{"formula": "Ti4C3S", "sg": "P6_3/mmc", "case": "N incorporated on the C sublattice (site 2 of 2), 5.56% N", "xc": "r2SCAN", "a-axis length [Å]": 3.137, "cell parameter along the c axis [Å]": 21.14, "average of the 6 shortest interatomic distances from the doping site [Å]": 2.162, "per-atom volume change ΔV/V0 [%]": -0.256}
{"formula": "KNdO2", "sg": "R-3m", "case": "+1% biaxial strain in the (10-10) plane", "xc": "PBEsol", "a-axis length [Å]": 3.554, "cell parameter along the c axis [Å]": 18.68, "crystal density [g/cc]": 5.211, "mean distance to the closest neighbouring atom [Å]": 2.475, "shortest bond length from Nd to its first coordination sphere [Å]": 2.361, "maximum first-shell Nd–neighbour separation r_max [Å]": 2.374, "experiment": "unstrained KNdO2 (α-NaFeO2 type, R-3m): a = 3.59, c = 18.65 Å (X-ray powder diffraction), density 5.15 g/cm³ (powder, directly measured, not X-ray density)"}
{"formula": "hardystonite (Ca2ZnSi2O7)", "xc": "r2SCAN0", "a-axis length [Å]": 7.779, "cell parameter along the c axis [Å]": 4.975, "experiment": "a = 7.87, c = 5.01 Å (melilite, 298 K, X-ray diffraction)"}
{"formula": "indium monoselenide", "sg": "C2/m", "case": "-1% uniaxial strain along [100]", "xc": "HSE06+D3", "a-axis length [Å]": 11.41, "lattice parameter b [Å]": 4.072, "cell parameter along the c axis [Å]": 5.199, "crystal density [g/cc]": 5.645, "mean distance to the closest neighbouring atom [Å]": 2.659, "shortest bond length from Se to its first coordination sphere [Å]": 2.659, "experiment": "unstrained InSe (phase not stated): density 5.55 g/cm³"}
{"formula": "W3VS5Se3", "sg": "Pm", "xc": "r2SCAN+rVV10", "a-axis length [Å]": 5.581, "lattice parameter b [Å]": 3.223, "cell parameter along the c axis [Å]": 12.59}
{"formula": "HfMoSn2Se8", "sg": "C2/m", "case": "-0.75% biaxial strain in the (010) plane", "xc": "r2SCAN+rVV10", "a-axis length [Å]": 12.00, "lattice parameter b [Å]": 7.456, "cell parameter along the c axis [Å]": 8.911, "crystal density [g/cc]": 6.380, "mean distance to the closest neighbouring atom [Å]": 2.627, "shortest bond length from Mo to its first coordination sphere [Å]": 2.591}
{"formula": "SnGeS2Se2", "sg": "P2_1/m", "case": "In incorporated on the Sn sublattice, 1 in 4", "xc": "r2SCAN+rVV10", "a-axis length [Å]": 6.288, "lattice parameter b [Å]": 3.610, "cell parameter along the c axis [Å]": 12.18, "average of the 6 shortest interatomic distances from the doping site [Å]": 2.658, "per-atom volume change ΔV/V0 [%]": -0.042}
{"formula": "CsNaMgPb", "sg": "Ama2", "case": "+0.75% uniaxial strain along [001]", "xc": "r2SCAN", "a-axis length [Å]": 6.708, "lattice parameter b [Å]": 9.038, "cell parameter along the c axis [Å]": 11.07, "crystal density [g/cc]": 3.834, "mean distance to the closest neighbouring atom [Å]": 3.248, "shortest bond length from Pb to its first coordination sphere [Å]": 2.830}
{"formula": "Zr4BTe4", "sg": "C2/m", "case": "P incorporated on the Te sublattice (4-fold site), 1 in 12", "xc": "r2SCAN", "a-axis length [Å]": 13.61, "lattice parameter b [Å]": 3.811, "cell parameter along the c axis [Å]": 9.932, "average of the 4 shortest interatomic distances from the doping site [Å]": 2.703, "per-atom volume change ΔV/V0 [%]": -1.691}
{"formula": "iodine", "sg": "C2", "case": "substitutional Se (site 3 of 4), 1 in 24", "xc": "rVV10", "a-axis length [Å]": 7.679, "lattice parameter b [Å]": 4.476, "cell parameter along the c axis [Å]": 14.73, "average of the 2 shortest interatomic distances from the doping site [Å]": 2.759, "per-atom volume change ΔV/V0 [%]": -1.089}
{"formula": "Mn2AlGe", "sg": "I4mm", "xc": "r2SCAN", "a-axis length [Å]": 2.743, "cell parameter along the c axis [Å]": 14.15, "crystal density [g/cc]": 6.535, "mean distance to the closest neighbouring atom [Å]": 2.428, "shortest bond length from Mn to its first coordination sphere [Å]": 2.336, "maximum first-shell Mn–neighbour separation r_max [Å]": 2.930}
{"formula": "ZrTiVSe6", "sg": "Cm", "xc": "r2SCAN+D3(BJ)", "a-axis length [Å]": 16.16, "lattice parameter b [Å]": 3.578, "cell parameter along the c axis [Å]": 7.573, "crystal density [g/cc]": 5.278, "mean distance to the closest neighbouring atom [Å]": 2.550, "conventional unit-cell parameter β [deg]": 107.4}